- TiSnF6 [Fm-3m], substrate: MgO(001): DFT (r2SCAN) ε_misfit on MgO(001) (best simple lattice match) 1.3 %, lattice mismatch strain on MgO(001) (best symmetry-preserving match) 1.3 %, lattice mismatch strain with MgO(001) for the best simple match that retains symmetry 1.3 %, area of the smallest interface cell matching the MgO(001) substrate to within 2% 35 Å²